SrInSnBi in Pmmm; r²SCAN+rVV10; worst-axis ρ_0λ 17.8 ×10⁻¹⁶ Ω m²
orthorhombic CrU2N3(0 1 0) in Immm, orthorhombic, 5.5 Å thick; DFT-LDA; surface energy per unit area 2.74 J m⁻²
non-crystalline Se-Ge-Sn (34 at.% Ge and 13 at.% Sn, balance Se); r²SCAN with HSE06's shift (remark: a learned potential made the glass; this method failed a lab check: Tauc gap, between like materials); computed Tauc bandgap E_g 0.954 eV
tetragonal Cu2AgLaF8 in I-4, tetragonal; r²SCAN; electron DOS mass m_de 6.0 m_e; effective density of states in the conduction band at room temperature 3.7e+20 cm⁻³; energy separation to the next conduction band of the same spin 0.08 eV; energy offset to the CBM of the other spin channel 2.18 eV; m_h* 8.4 m_e; hole density-of-states effective mass 14 m_e
In5PAs4 in Imm2, +0.75% biaxial strain in the (100) plane; vdW-DF-cx; V/N 28.6 Å3/atom
rhombohedral ordered ScSe0.2S0.8 in R-3m, rhombohedral; r²SCAN; electron–phonon mass-enhancement parameter λ 0.84; percentage of the electron-phonon coupling constant λ from the three lowest branches 33 %; superconducting T_c 7.9 K; T_c (anisotropic) 8.3 K; superconducting transition temperature from the McMillan formula 8.2 K; T_c^AD 8.5 K
(In0.104Sc0.896)2O3 in Ia-3, cubic, configurationally random alloy; r²SCAN; mixing energy 9.8 meV/atom; mixing enthalpy interaction parameter 0.262 eV per shared site; ρ_calc 4.21 g/cm³; V/V_Vegard − 1 0.1 %
monoclinic PdAg5Se5 in C2/m, monoclinic; r²SCAN; reflectance at a wavelength of 450 nm 38 %; reflectance at a wavelength of 550 nm 42 %; reflectance at a wavelength of 633 nm 44 %; reflectance at a wavelength of 650 nm 46 %
tetragonal Ni7GeSi6 in P4/mmm, tetragonal; MACE-MPA-0 (machine-learned potential) (remark: without LO-TO splitting); highest phonon wavenumber at q = 0 (without LO–TO splitting) 345 1/cm
hexagonal FeTi5Sb3 in P63/mcm, hexagonal; r²SCAN; titanium 3d occupation number per atom 3.1; occupied Ti 3d band center relative to the Fermi level -1.70 eV; iron 3d occupation number per atom 6.7; occupied Fe 3d band center relative to the Fermi level -2.50 eV; antimony 5s occupation number per atom 1.5; occupied Sb 5s band center relative to the Fermi level -10.55 eV
orthorhombic TiGdO3(1 0 0) in Pnma, orthorhombic, outermost layer 2 O, subsurface Gd; r²SCAN; surface energy per unit area 1.33 J m⁻²
hexagonal SnRh3CaGe in P-6m2, hexagonal; r²SCAN; zz component of the Ca electric-field-gradient tensor in its principal axis system 0.85 ×10²¹ V/m²; (V_xx − V_yy)/V_zz at the Ca site 0.00; absolute value of the nuclear quadrupole coupling constant of calcium 0.834 MHz; highest Ca NQR frequency 0.179 MHz; zz component of the Rh electric-field-gradient tensor in its principal axis system 5.31 ×10²¹ V/m²; (V_xx − V_yy)/V_zz at the Rh site 0.22